compound & symmetry & functional & result \\
\hline
Ca$_{2}$Pd$_{3}$Ge$_{2}$ (calcium palladium germanide) & Pmma & r2SCAN & average Bader volume of Ca 14.6 Å3; average Bader volume of Pd 21.2 Å3; average Bader volume of Ge 25.2 Å3 \\
Ba-Ag-Zn compound Ba$_{4}$Ag$_{3}$Zn & Pmm2 & r2SCAN & average Bader volume of Ba 34.6 Å3; average Bader volume of Ag 38.7 Å3; average Bader volume of Zn 35.9 Å3 \\
La3Sn2Ge2 & Immm & r2SCAN & average Bader volume of La 25.7 Å3; average Bader volume of Sn 34.9 Å3; average Bader volume of Ge 26.7 Å3 \\
Ba-Ag-In compound Ba$_{4}$AgIn & P4/mmm & r2SCAN & average Bader volume of Ba 44.4 Å3; average Bader volume of Ag 47.5 Å3; average Bader volume of In 54.3 Å3 \\
LaCoRhP$_{2}$ (lanthanum cobalt rhodium phosphide) & I$\bar{4}$m2 & r2SCAN & average Bader volume of La 21.4 Å3; average Bader volume of Co 11.6 Å3; average Bader volume of Rh 16.4 Å3; average Bader volume of P 18.1 Å3 \\
BiSc$_{6}$S$_{3}$ (bismuth scandium sulfide) & P2$_{1}$/m & r2SCAN & average Bader volume of Bi 42.2 Å3; average Bader volume of Sc 15.0 Å3; average Bader volume of S 25.3 Å3 \\
calcium metavanadate & Pmn2$_{1}$ & r2SCAN & average Bader volume of Ca 12.1 Å3; average Bader volume of V 7.3 Å3; average Bader volume of O 15.5 Å3 \\
Hf-Pd-In compound Hf$_{4}$Pd$_{2}$In$_{5}$ & P2/m & r2SCAN & average Bader volume of Hf 16.2 Å3; average Bader volume of Pd 20.8 Å3; average Bader volume of In 24.7 Å3 \\
IrLaBN & P4/nmm & r2SCAN & average Bader volume of La 19.1 Å3; average Bader volume of Ir 17.6 Å3; average Bader volume of B 5.0 Å3; average Bader volume of N 15.2 Å3 \\
Y-In compound Y$_{2}$In & P$\bar{6}$2m & r2SCAN & average Bader volume of Y 21.8 Å3; average Bader volume of In 45.3 Å3 \\
La-Au-In compound LaAu$_{2}$In$_{2}$ & P4/nmm & r2SCAN & average Bader volume of La 24.6 Å3; average Bader volume of Au 27.3 Å3; average Bader volume of In 20.9 Å3 \\
ErSCl & Pmmn & r²SCAN+rVV10 & average Bader volume of Er 14.6 Å3; average Bader volume of S 30.1 Å3; average Bader volume of Cl 32.2 Å3 \\
VGe (vanadium germanide) & Cmcm & r2SCAN & average Bader volume of V 11.4 Å3; average Bader volume of Ge 18.2 Å3 \\
Hf-Au-In compound HfAuIn$_{2}$ & P4/mmm & r2SCAN & average Bader volume of Hf 15.8 Å3; average Bader volume of Au 24.4 Å3; average Bader volume of In 20.4 Å3 \\
Ba$_{2}$CaRe$_{2}$N$_{6}$ (barium calcium rhenium nitride) & C2/m & r2SCAN & average Bader volume of Ba 25.6 Å3; average Bader volume of Ca 12.3 Å3; average Bader volume of Re 15.6 Å3; average Bader volume of N 18.2 Å3 \\
Na$_{4}$MnN$_{3}$ (sodium manganese nitride) & C2/c & r2SCAN & average Bader volume of Na 9.4 Å3; average Bader volume of Mn 15.2 Å3; average Bader volume of N 22.3 Å3 \\
Gd2H2Br3Cl & P3m1 & r²SCAN+rVV10 & average Bader volume of Gd 15.7 Å3; average Bader volume of H 7.4 Å3; average Bader volume of Br 33.3 Å3; average Bader volume of Cl 29.3 Å3 \\
Heusler InPd$_{2}$Lu & - & r2SCAN & average Bader volume of Lu 13.7 Å3; average Bader volume of Pd 20.9 Å3; average Bader volume of In 18.5 Å3 \\
CaPd$_{5}$Sb$_{3}$ (calcium palladium antimonide) & Cmcm & r2SCAN & average Bader volume of Ca 16.2 Å3; average Bader volume of Pd 19.4 Å3; average Bader volume of Sb 25.2 Å3 \\
Ni2CuZn & Cm & r2SCAN & average Bader volume of Ni 11.4 Å3; average Bader volume of Cu 11.2 Å3; average Bader volume of Zn 10.9 Å3 \\
Hf-Ti-Al compound Hf$_{3}$Ti$_{2}$Al & Cmmm & r2SCAN & average Bader volume of Hf 21.4 Å3; average Bader volume of Ti 15.4 Å3; average Bader volume of Al 22.8 Å3 \\
Li3CrCl6 & R-3 & r²SCAN+U & average Bader volume of Li 3.9 Å3; average Bader volume of Cr 9.1 Å3; average Bader volume of Cl 30.3 Å3 \\
Ca-Ni-Cu compound Ca$_{6}$Ni$_{2}$Cu & Immm & r2SCAN & average Bader volume of Ca 18.9 Å3; average Bader volume of Ni 35.6 Å3; average Bader volume of Cu 49.9 Å3 \\
Al$_{2}$PtRhCo$_{2}$Mn$_{2}$ & P$\bar{4}$m2 & r2SCAN & average Bader volume of Mn 10.2 Å3; average Bader volume of Co 13.8 Å3; average Bader volume of Rh 20.9 Å3; average Bader volume of Pt 23.2 Å3; average Bader volume of Al 5.6 Å3 \\